Calculated properties

* As4Ga4HgS [No. 160]: r²SCAN electron mass (in the ab plane) 0.058 m_e, electron mass (along c) 0.063 m_e
* C2H8Hg3NSb3Se8 [No. 39]: r²SCAN+rVV10 electron mass (along c) 0.74 m_e, electron mass (along b) 0.99 m_e, electron mass (along a) 1.1 m_e